the learned potential PET-OMATPES (at r2SCAN+U+rVV10's structures) run on Fe₅O₃Br₉ (Cm, monoclinic) finished: energy in excess of the mixture or the other attempt from a machine-learned interatomic potential = 106 meV atom⁻¹, pressure predicted by a machine-learning interatomic potential for the DFT-relaxed cell = 1.2 GPa